First-principles data

formula & space group & method & result \\
\hline
Hf2ZrNbS8 & P-3m1 & PBE+D3(BJ) & volume of the unit cell (12 atoms) 248.9 Å³ \\
BaIrRhP2 & I-4m2 & PET-OMat-S (machine-learned potential) & unit cell volume (Z = 2) 202.3 Å³ \\
Rb4Au2HCl & P2/m, #10 & HISS & unit cell volume 304.7 Å³; number of formula units Z 1 \\
zinc-blende magnesium sulphide & - & DFT (r2SCAN) & cell volume V 181.5 Å³; number of atoms in the cell 8; volume per atom 22.69 Å³ \\
BaHBrCl & Pm, #6 & optB88-vdW & unit cell volume 220.7 Å³; number of formula units Z 2 \\
In3AlN2As2 & Pmm2, #25 & OFR2 & unit cell volume 156.8 Å³; number of formula units Z 1; volume per atom 19.60 Å³ \\
Tl2Al2SO3 & R-3m, #166 & DFT (PBE) & unit cell volume (hexagonal axes) 486.3 Å³; number of atoms in the cell 24; volume per atom 20.26 Å³ \\
LaGa3Al4 & P4/mmm, #123 & HSE12 & unit cell volume (8 atoms) 159.9 Å³ \\
US4I & P-1, #2 & r2SCAN+rVV10 & unit cell volume (Z = 1) 157.6 Å³ \\
SnMg3SeTe3 & Pmm2, #25 & SevenNet-l3i5 (machine-learned potential) & unit cell volume (8 atoms) 285.1 Å³ \\
H2Mg2O3 & P-3m1, #164 & PBEsol+D3(BJ) & unit cell volume (Z = 1) 56.54 Å³; volume per atom 8.077 Å³ \\
BaPbF6 & R-3m & PET-MAD-S 1.6 (machine-learned potential) & unit cell volume (hexagonal axes) 382.6 Å³; number of atoms in the cell 24 \\